Simulation summary

1. Y$_{4}$C$_{2}$SSe in P$\bar{6}$m2: HSE06 unit cell volume 156.9 Å³, number of formula units Z 1
2. GaSiO3 in I41/a: r²SCAN unit cell volume (Z = 32) 2522 Å³
3. Nb$_{3}$Ta$_{2}$C$_{4}$ in C2/m: r²SCAN unit cell volume 220.5 Å³, number of formula units Z 2
4. MoWVGe$_{6}$ in Fmm2: r²SCAN unit cell volume 535.6 Å³, number of atoms in the cell 36